First-principles data

formula  symmetry  method  result
CsRbK₂S₂  P4mm, tetragonal  PET-MAD-S 1.6 (machine-learned potential)  unit cell volume 208.9 Å³; number of formula units Z 1
Sc₂InGaO₆  R3, rhombohedral  LDA  unit cell volume (hexagonal axes) 333.2 Å³; number of formula units Z 3
GaAl4N5  R3m  r2SCAN  unit cell volume (hexagonal axes) 318.6 Å³; number of formula units Z 3
R8 tin  R3̄, rhombohedral  PBE  unit cell volume (hexagonal axes) 771.5 Å³; number of atoms in the cell 24; volume per atom 32.15 Å³
PtSi₂  Pnnm, orthorhombic  r2SCAN  unit cell volume 95.94 Å³; number of formula units Z 2
CaPt₃Cu₂  P6/mmm, hexagonal  LDA  unit cell volume (6 atoms) 97.14 Å³
Cs₃NbTe₄  P4̄2₁c, tetragonal  r2SCAN  unit cell volume 793.3 Å³; number of atoms in the cell 16
BaMn₃NiAs₃  P4/nmm, tetragonal  r2SCAN  unit cell volume (16 atoms) 323.5 Å³